DFT results

formula & space group & method & result \\
\hline
Al$_{6}$NiCoRu & P3m1 & GGA-PBEsol & conventional cell volume 138.1 Å³; number of formula units Z 1; volume per atom 15.34 Å³ \\
SnGe & P6$_{3}$mc & SevenNet-0 (machine-learned potential) & unit cell volume (4 atoms) 120.1 Å³ \\
AuNb & Cmme & vdW-DF3-opt1 & unit cell volume 138.9 Å³; number of atoms in the cell 8; volume per atom 17.36 Å³ \\
cerium(III) vanadate (CeVO$_{4}$) & I4$_{1}$/amd & PBE0 & conventional cell volume 354.5 Å³; number of atoms in the cell 24 \\
La$_{2}$CaO$_{4}$ & Fd$\bar{3}$m & r²SCAN & conventional cell volume (Z = 8) 1043 Å³ \\
BNH & P3m1 & r2SCAN+D4 & volume of the conventional unit cell 35.64 Å³; number of formula units Z 2 \\
GaPd$_{2}$SrGe & P4/nmm & r²SCAN & volume of the conventional unit cell 198.0 Å³; number of atoms in the cell 10 \\
CaFe2O4-type strontium yttrate & - & r²SCAN & unit cell volume 409.4 Å³; number of formula units Z 4 \\
AgMnLi$_{2}$P$_{2}$ & P$\bar{4}$m2 & r²SCAN & unit cell volume 98.58 Å³; number of formula units Z 1; volume per atom 16.43 Å³ \\
SnSi5Ge6 & Cm & GFN1-xTB (tight binding) & cell volume V (24 atoms) 570.8 Å³; volume per atom 23.78 Å³ \\
beta-quartz silicon(IV) oxide & - & LDA & unit cell volume 121.7 Å³; number of formula units Z 3; volume per atom 13.52 Å³ \\
RuWTaTi & P4mm & optB88-vdW & unit cell volume 63.85 Å³; number of formula units Z 1 \\
CoSiGe & P4/nmm & vdW-DF3-opt2 & volume of the conventional unit cell 82.76 Å³; number of formula units Z 2 \\
Pd$_{6}$SiSb$_{2}$ & P$\bar{6}$2m & r²SCAN & cell volume V 148.0 Å³; number of atoms in the cell 9 \\
Ca$_{3}$SO$_{5}$ & Imm2 & r²SCAN & conventional cell volume (18 atoms) 258.3 Å³; volume per atom 14.35 Å³ \\
Ga$_{2}$TeSe & P$\bar{6}$m2 & MACE-MPA-0+D3(BJ) (machine-learned potential) & unit cell volume (8 atoms) 213.3 Å³ \\